Zr(H2PO4)(PO4)·2H2O (space group P2_1) was studied in r2SCAN meta-GGA, where its powder SHG coefficient equals 0.20 pm/V, its maximum second-order NLO coefficient d for co-polarized fundamental and SH waves equals 0.43 pm/V and its Miller's delta equals 0.058 pm/V.
InSe3 (space group P1) was studied in r2SCAN meta-GGA, where its powder SHG coefficient equals 70.0 pm/V, its maximum second-order NLO coefficient d for co-polarized fundamental and SH waves equals 113 pm/V and its Miller's delta equals 0.164 pm/V.
BiCaO3 (space group R3) was studied in r2SCAN meta-GGA, where its powder SHG coefficient equals 10.1 pm/V, its maximum second-order NLO coefficient d for co-polarized fundamental and SH waves equals 13.5 pm/V and its Miller's delta equals 0.201 pm/V.
zinc titanium nitride (space group P3m1) was studied in r2SCAN meta-GGA, where its powder SHG coefficient equals 25.9 pm/V, its maximum second-order NLO coefficient d for co-polarized fundamental and SH waves equals 35.3 pm/V and its Miller's delta equals 0.028 pm/V.
AgPdBF6 (space group P1) was studied in r2SCAN meta-GGA, where its powder SHG coefficient equals 25.7 pm/V, its maximum second-order NLO coefficient d for co-polarized fundamental and SH waves equals 56.1 pm/V and its Miller's delta equals 3.597 pm/V.
Within r2SCAN meta-GGA, MoO3 (space group Pna21) is found to have a powder SHG coefficient of 4.68 pm/V, a maximum second-order NLO coefficient d for co-polarized fundamental and SH waves of 11.4 pm/V and a Miller's delta of 0.059 pm/V.
LiH2PO3 (space group Pna21) was studied in r2SCAN meta-GGA, where its powder SHG coefficient equals 0.23 pm/V, its maximum second-order NLO coefficient d for co-polarized fundamental and SH waves equals 0.46 pm/V and its Miller's delta equals 0.098 pm/V.
Within r2SCAN meta-GGA, NaSb3F10 (space group P6_3) is found to have a powder SHG coefficient of 0.21 pm/V, a maximum second-order NLO coefficient d for co-polarized fundamental and SH waves of 0.39 pm/V and a Miller's delta of 0.060 pm/V.
Within r2SCAN meta-GGA, ordered Hg0.5Cd0.25Zn0.25S (space group I-42m) is found to have a powder SHG coefficient of 41.1 pm/V, a maximum second-order NLO coefficient d for co-polarized fundamental and SH waves of 56.1 pm/V and a Miller's delta of 0.169 pm/V.
Within r2SCAN meta-GGA, Ga3AsSe3 (space group Cm) is found to have a powder SHG coefficient of 43.7 pm/V, a maximum second-order NLO coefficient d for co-polarized fundamental and SH waves of 67.3 pm/V and a Miller's delta of 0.130 pm/V.
barium metasilicate (space group P2_12_12_1) was studied in r2SCAN meta-GGA, where its powder SHG coefficient equals 0.18 pm/V, its maximum second-order NLO coefficient d for co-polarized fundamental and SH waves equals 0.24 pm/V and its Miller's delta equals 0.028 pm/V.
Within r2SCAN meta-GGA, AlCdSbSe (space group R3m) is found to have a powder SHG coefficient of 51.1 pm/V, a maximum second-order NLO coefficient d for co-polarized fundamental and SH waves of 75.6 pm/V and a Miller's delta of 0.140 pm/V.
Within r2SCAN meta-GGA, Zn4P6N12Se (space group I-43m) is found to have a powder SHG coefficient of 2.59 pm/V, a maximum second-order NLO coefficient d for co-polarized fundamental and SH waves of 3.54 pm/V, a refractive index (RI) of 2.074 and a Miller's delta of 0.072 pm/V.
ZnGaON (space group Pca21) was studied in r2SCAN meta-GGA, where its powder SHG coefficient equals 1.57 pm/V, its maximum second-order NLO coefficient d for co-polarized fundamental and SH waves equals 3.73 pm/V and its Miller's delta equals 0.028 pm/V.
InAl3P4 (space group P-43m) was studied in r2SCAN meta-GGA, where its powder SHG coefficient equals 20.8 pm/V, its maximum second-order NLO coefficient d for co-polarized fundamental and SH waves equals 28.4 pm/V, its refractive index (RI) equals 2.801 and its Miller's delta equals 0.065 pm/V.
Within r2SCAN meta-GGA, yttrium(III) fluoride (space group P6_3cm) is found to have a powder SHG coefficient of 0.01 pm/V, a maximum second-order NLO coefficient d for co-polarized fundamental and SH waves of 0.02 pm/V and a Miller's delta of 0.002 pm/V.
Within r2SCAN meta-GGA, Ga2GeO4 (space group Ama2) is found to have a powder SHG coefficient of 2.53 pm/V, a maximum second-order NLO coefficient d for co-polarized fundamental and SH waves of 4.73 pm/V and a Miller's delta of 0.152 pm/V.
ordered Mg0.5Zn0.5O (space group Pmc2_1) was studied in r2SCAN meta-GGA, where its powder SHG coefficient equals 2.55 pm/V, its maximum second-order NLO coefficient d for co-polarized fundamental and SH waves equals 5.85 pm/V and its Miller's delta equals 0.187 pm/V.
ZnInAlS4 (space group I-4) was studied in r2SCAN meta-GGA, where its powder SHG coefficient equals 10.7 pm/V, its maximum second-order NLO coefficient d for co-polarized fundamental and SH waves equals 14.6 pm/V and its Miller's delta equals 0.155 pm/V.
Within r2SCAN meta-GGA, VTa9O25 (space group I-4) is found to have a powder SHG coefficient of 1.06 pm/V, a maximum second-order NLO coefficient d for co-polarized fundamental and SH waves of 1.45 pm/V and a Miller's delta of 0.020 pm/V.
Within r2SCAN meta-GGA, ordered Cd0.5Zn0.5Te (space group Cm) is found to have a powder SHG coefficient of 51.7 pm/V, a maximum second-order NLO coefficient d for co-polarized fundamental and SH waves of 74.3 pm/V and a Miller's delta of 0.171 pm/V.
ordered RuAs1.5P0.5 (space group Pm) was studied in r2SCAN meta-GGA, where its powder SHG coefficient equals 52.2 pm/V, its maximum second-order NLO coefficient d for co-polarized fundamental and SH waves equals 76.9 pm/V and its Miller's delta equals 0.009 pm/V.
Within r2SCAN meta-GGA, CaMg2CrN4 (space group Pmn21) is found to have a powder SHG coefficient of 6.80 pm/V, a maximum second-order NLO coefficient d for co-polarized fundamental and SH waves of 12.5 pm/V and a Miller's delta of 0.078 pm/V.
Within r2SCAN meta-GGA, SnCaTeO6 (space group P312) is found to have a powder SHG coefficient of 0.34 pm/V, a maximum second-order NLO coefficient d for co-polarized fundamental and SH waves of 0.49 pm/V and a Miller's delta of 0.026 pm/V.
Within r2SCAN meta-GGA, RhSeF (space group P3m1) is found to have a powder SHG coefficient of 64.7 pm/V, a maximum second-order NLO coefficient d for co-polarized fundamental and SH waves of 98.8 pm/V and a Miller's delta of 0.111 pm/V.
Within r2SCAN meta-GGA, In2Se3 (space group Cc) is found to have a powder SHG coefficient of 55.7 pm/V, a maximum second-order NLO coefficient d for co-polarized fundamental and SH waves of 103 pm/V and a Miller's delta of 0.257 pm/V.
Within r2SCAN meta-GGA, CdC7H2O6·3H2O (space group P1) is found to have a powder SHG coefficient of 1.57 pm/V, a maximum second-order NLO coefficient d for co-polarized fundamental and SH waves of 3.50 pm/V and a Miller's delta of 0.265 pm/V.
BaGeB2Se6 (space group P1) was studied in r2SCAN meta-GGA, where its powder SHG coefficient equals 31.5 pm/V, its maximum second-order NLO coefficient d for co-polarized fundamental and SH waves equals 52.4 pm/V and its Miller's delta equals 0.161 pm/V.
SnSr2S4 (space group Ama2) was studied in r2SCAN meta-GGA, where its powder SHG coefficient equals 10.1 pm/V, its maximum second-order NLO coefficient d for co-polarized fundamental and SH waves equals 15.8 pm/V and its Miller's delta equals 0.181 pm/V.